DFT results

compound & symmetry & case & functional & remark & result \\
\hline
Ta3W2 & #139 & - & HSE & - & wavenumber of the lowest-lying optical phonon at the Brillouin zone centre (negative if imaginary) 62.60 1/cm \\
Ta2Si & I4/mcm & dilute As solute & r²SCAN & it replaces Si & ΔH_sol at saturation 0.55 eV; solute relaxation volume 1.8 Å³ per solute atom \\